Simulation summary

With a learned potential, Reuss's bound at 300 K, on a structure that the potential relaxed and DFT didn't, we obtain for Zr5Ir3B (space group P6_3/mcm, No. 193) a Reuss bulk modulus at 300 K by a learned potential of 172.2 GPa.